Simulation summary

Ba3InB3O9 (R-3, no. 148)
functional: r2SCAN meta-GGA
elastic constant (C11): 127 GPa
elastic constant (C12): 52.0 GPa
elastic constant (C13): 64.7 GPa
elastic constant (C33): 181 GPa
elastic constant (C44): 45.0 GPa
elastic constant (C14): -0.9 GPa

wurtzite BiIn
functional: r2SCAN+rVV10
calculated band gap with spin-orbit coupling: 0.00 eV

CaUNbO6 (calcium uranium niobium oxide) (P-31c, no. 163)
functional: HSE06 hybrid DFT
calculated band gap: 3.4 eV

ScPd4Au4 (I4/mmm)
functional: r2SCAN meta-GGA
colour CIELAB (L*): 78
colour CIELAB (a*): 2
colour CIELAB (b*): 3
colour CIELAB (C*): 4